When ZrPtGe (zirconium platinum germanide) in F-43m, cubic is calculated with PET-OMAD-S (machine-learned potential), the softest optical mode frequency at q = 0 (negative if unstable) is 177.4 cm-1, the average lattice thermal conductivity at 300 K is 13.52 W/(m K) and the Tr(κL)/3 at 300 K with zero isotopic mass variance is 14.05 W/(m K).
We ran PET-MAD-S 1.6 (machine-learned potential) on the Cu-Rh compound CuRh in P-3m1, trigonal (at the lattice parameters of RuRh) and found that its softest optical mode frequency at q = 0 (negative if unstable) is 81.49 cm-1.
When Ca2PI in R-3m is calculated with PBEsol, the softest optical mode frequency at q = 0 (negative if unstable) is 70.61 cm-1, the average lattice thermal conductivity at 300 K is 2.488 W/(m K), the in-plane (⊥ c) lattice thermal conductivity at 300 K is 2.886 W/(m K), the c-axis component of the lattice thermal conductivity tensor at 300 K is 1.691 W/(m K) and the Tr(κL)/3 at 300 K with zero isotopic mass variance is 2.498 W/(m K).
When YScAlN3 (yttrium scandium aluminum nitride) in P3m1, trigonal is calculated with SevenNet-l3i5 (machine-learned potential), the softest optical mode frequency at q = 0 (negative if unstable) is 139.6 cm-1.
We ran LDA on the Zr-Ta-Al compound ZrTaAl2 in P4/mmm, tetragonal and found that its softest optical mode frequency at q = 0 (negative if unstable) is 104.3 cm-1.
In experiments on FeS2 (Pa-3) at ambient pressure, the thermal conductivity is 38 W/(m K) (273 K). We ran PBEsol on marcasite FeS2 in Pnnm (at 5 GPa) and found that its softest optical mode frequency at q = 0 (negative if unstable) is 213.7 cm-1, its average lattice thermal conductivity at 300 K is 82.71 W/(m K) and its Tr(κL)/3 at 300 K with zero isotopic mass variance is 90.47 W/(m K).
When Cd2HgSSe2 in I-4m2 is calculated with PET-OMat-S (machine-learned potential), the softest optical mode frequency at q = 0 (negative if unstable) is 27.07 cm-1.
When CaBa3 in Pm-3m is calculated with PBEsol, the softest optical mode frequency at q = 0 (negative if unstable) is 50.48 cm-1.